Calculated properties

formula & symmetry & functional & remark & result \\
\hline
GaCdAsS & R3m, no. 160 & an independent-particle absorption spectrum (r2SCAN, shifted to HSE06's gap) & - & absorption onset (α = 1 μm⁻¹) 1.45 eV; IPA optical dielectric constant 7.90; polarization-dependent absorption edge shift 0.43 eV; calculated blueshift of the optical absorption onset from the electronic band gap 0.05 eV \\
antifluorite dirubidium oxide & Fm3̄m, no. 225 & r2SCAN with independent particles and HSE06's gap, where absorption reaches 1 per μm & by direct transitions alone, 0.68 eV above the indirect gap & absorption onset (α = 1 μm⁻¹) 3.36 eV \\
rock-salt strontium sulphide & Fm3̄m, no. 225 & r2SCAN with independent particles and HSE06's gap, where absorption reaches 1 per μm & by direct transitions alone, 0.52 eV above the indirect gap & absorption onset (α = 1 μm⁻¹) 3.99 eV \\
NbTaO₂Cl₄ & C2, no. 5 & r2SCAN+rVV10 with independent particles and HSE06's gap, where absorption reaches 1 per μm & by direct transitions alone, 0.33 eV above the indirect gap & absorption onset (α = 1 μm⁻¹) 2.06 eV \\